| Compound | Symmetry | Case | Theory | Remark | Result | expt. |
|---|---|---|---|---|---|---|
| monoclinic C8H16N4O2 | P2_1/c | - | r²SCAN+rVV10 | - | distance to the convex hull 266 meV/atom; atomisation energy per atom 4.28 eV per atom; volumetric mass density 1.52 g/cm³ | - |
| tetragonal IrCr4V5 | P4/mmm | - | DFT (r2SCAN) | - | ε_2^inter(3 eV) 31; ε_2^inter(5 eV) 9.7 | - |
| monoclinic AlCuSrTe3 | P2_1/m | - | r²SCAN+rVV10 | - | B/G ratio 1.75; longitudinal elastic wave velocity (v_l) 3.72 km s⁻¹; S-wave velocity V_S 2.12 km s⁻¹; average elastic wave velocity v_m 2.35 km s⁻¹; T_D 232 K; minimum lattice thermal conductivity κ_min 0.49 W m-1 K-1 | - |
| rhombohedral SnTi4Te8 | R-3m | - | r²SCAN+rVV10 | - | total spin moment M_spin with spin–orbit coupling (SOC) 2.21 μB per formula unit | - |
| PbSnTe2 | R3m | Sn on Pb's site, in the growth that favours it most | r²SCAN+rVV10 with HSE06 band edges | further charges may be stable | defect formation energy of the 0 charge state for E_F at the valence band edge 0.02 eV | - |
| bcc argon | - | - | HSE06+D3 | - | volumetric mass density 1.549 g/cm³ | Ar (fcc, Fm-3m): density = 1.771 g/cm³ (0 K) |
| SrCaY2Au4Zn4 | C2/m | +2.4% biaxial strain in the (001) plane | DFT (r2SCAN) | doubtful: the average over energy may be far from the value at the Fermi level itself, and can even change the other way | density of electronic states g(E) within roughly 0.4 eV on either side of the Fermi level 0.583 states/eV per atom | - |
| tetragonal Ca4As2S | I-42d | - | DFT (r2SCAN) | without LO-TO splitting | highest Γ-point phonon frequency 255 cm-1 | - |
| tetragonal ZnAgTi2 | P4/mmm | - | DFT (r2SCAN) | - | optical dielectric constant (real part, 633 nm) 0.83; Im(ε) at 633 nm 17 | - |
| triclinic C14H10O2 | P-1 | - | r²SCAN+rVV10 shifted to the HSE06 gap | - | long-wavelength index of refraction 1.91; electronic dielectric constant 3.65; n(589 nm) 2.01; Δn(λ → ∞) 0.533; 589 nm birefringence 0.633; Abbe coefficient 11 | - |
| monoclinic Bi2Se3 (bismuth selenide) | C2/m | interstitial hydrogen (H_i), defect formation energy minimized over growth conditions | r²SCAN+rVV10 with HSE06 band edges | - | defect formation energy of the +1 charge state for E_F at the valence band edge 0.40 eV; defect formation energy of the 0 charge state for E_F at the valence band edge 1.24 eV; defect formation energy of the -1 charge state for E_F at the valence band edge 2.42 eV | - |
| monoclinic HfCrLi2S4 | P2/m | - | DFT (r2SCAN) | - | net magnetization 0.0 μB/atom | - |